{"formula": "SmMo2O7F", "sg": "P2/c", "xc": "DFT-r2SCAN", "d_NN(Mo–O) [angstrom]": 1.70, "d_NN(Sm–F) [angstrom]": 2.21}
{"formula": "HfCrSb4", "sg": "Cm", "xc": "DFT-r2SCAN", "d_NN(Cr–Sb) [angstrom]": 2.78, "d_NN(Hf–Sb) [angstrom]": 2.96}
{"formula": "NaO3", "sg": "Imm2", "xc": "DFT-r2SCAN", "shortest O–O distance [angstrom]": 1.34, "d_NN(Na–O) [angstrom]": 2.40}
{"formula": "HoCd3", "sg": "Cmcm", "xc": "DFT-r2SCAN", "shortest Cd–Cd distance [angstrom]": 2.98, "d_NN(Ho–Cd) [angstrom]": 3.16}
{"formula": "K2CdZr(C2O4)4·8H2O", "sg": "I-4", "xc": "r2SCAN+rVV10", "d_NN(H–O) [angstrom]": 0.97, "d_NN(C–O) [angstrom]": 1.23, "d_NN(Zr–O) [angstrom]": 2.18, "d_NN(Cd–O) [angstrom]": 2.34, "d_NN(K–O) [angstrom]": 2.68}
{"formula": "SrIrPtGa2", "sg": "P4/nmm", "xc": "DFT-r2SCAN", "d_NN(Ir–Ga) [angstrom]": 2.49, "d_NN(Pt–Ga) [angstrom]": 2.55, "d_NN(Sr–Ga) [angstrom]": 3.30}
{"formula": "Y6AuTe3Se2", "sg": "C2/m", "xc": "r2SCAN+rVV10", "d_NN(Y–Au) [angstrom]": 2.83, "d_NN(Y–Se) [angstrom]": 2.92, "d_NN(Y–Te) [angstrom]": 3.08}
{"formula": "Au4Zn2In", "sg": "R-3m", "xc": "DFT-r2SCAN", "d_NN(Au–Zn) [angstrom]": 2.58, "d_NN(Au–In) [angstrom]": 2.88}